{"compound": "Ti2CuZn8", "space_group": "No. 12", "method": "DFT-r2SCAN", "magnetic moment [μB per atom]": 0.00}
{"compound": "Rb2KCuF6", "space_group": "No. 87", "method": "DFT-r2SCAN", "magnetic moment [μB per atom]": 0.00}
{"compound": "Co3Ga2Ge", "space_group": "No. 65", "system": "[100]–[001] shear strain: +2.4%", "method": "DFT-PBEsol", "magnetic moment [μB per atom]": 0.24}
{"compound": "BaIn2Te2S2", "space_group": "No. 66", "method": "r²SCAN+rVV10", "magnetic moment [μB per atom]": 0.00}
{"compound": "CuFeInO4", "space_group": "No. 8", "method": "r²SCAN+U", "magnetic moment [μB per atom]": 0.00}
{"compound": "Mg2ZrCo9", "space_group": "No. 166", "method": "DFT-r2SCAN", "magnetic moment [μB per atom]": 1.15}
{"compound": "NaLiCaI4", "space_group": "No. 91", "method": "DFT-r2SCAN", "magnetic moment [μB per atom]": 0.00}
{"compound": "CrTiHfN3", "space_group": "No. 44", "method": "DFT-r2SCAN", "magnetic moment [μB per atom]": 0.37}
{"compound": "K2BaNp2S7", "space_group": "No. 139", "method": "r²SCAN+rVV10", "magnetic moment [μB per atom]": 0.00}
{"compound": "Sc6SeS5", "space_group": "No. 12", "method": "DFT-r2SCAN", "magnetic moment [μB per atom]": 0.00}
{"compound": "lanthanum antimonide", "space_group": "No. 187", "method": "DFT-r2SCAN", "magnetic moment [μB per atom]": 0.00}
{"compound": "A15 V3Au", "method": "DFT-r2SCAN", "magnetic moment [μB per atom]": 0.00}
{"compound": "Fe3Pt2", "space_group": "I4/mmm", "system": "on the lattice of Fe3Co2", "method": "DFT-PBEsol", "remark": "doubtful", "magnetic moment [μB per atom]": 1.27}
{"compound": "KPuVCl6", "space_group": "P-31c", "method": "r²SCAN+U", "magnetic moment [μB per atom]": 0.00}
{"compound": "Mn2Ge (10-10)", "space_group": "No. 194", "system": "t_film = 10.7 Å", "method": "DFT-r2SCAN", "magnetic moment [μB per atom]": 2.08}
{"compound": "ZnCo(HPO3)2·5H2O", "space_group": "No. 2", "method": "r²SCAN+U", "magnetic moment [μB per atom]": 0.11}
{"compound": "V3Fe5Zn2", "space_group": "P4/mmm", "method": "DFT-r2SCAN", "remark": "the magnetic order is undecided", "magnetic moment [μB per atom]": 0.67}
{"compound": "Ca8Cu8BiP7", "space_group": "No. 187", "method": "DFT-r2SCAN", "magnetic moment [μB per atom]": 0.00}
{"compound": "ZrVO4", "space_group": "No. 109", "method": "r²SCAN+U", "magnetic moment [μB per atom]": 0.17}
{"compound": "Ti3VW2Rh3Ga3", "space_group": "Imm2", "method": "DFT-HSE06", "remark": "not the ground state", "magnetic moment [μB per atom]": 0.56}
{"compound": "LaSc(BO3)2", "space_group": "No. 148", "method": "DFT-HSE06", "magnetic moment [μB per atom]": 0.00}
{"compound": "La3CuGa2", "space_group": "Pnma", "method": "DFT-r2SCAN", "magnetic moment [μB per atom]": 0.03}
{"compound": "Y4IrSi3", "space_group": "No. 25", "method": "DFT-r2SCAN", "magnetic moment [μB per atom]": 0.05}
{"compound": "PuNbO6", "space_group": "No. 148", "method": "DFT-r2SCAN", "magnetic moment [μB per atom]": 0.00}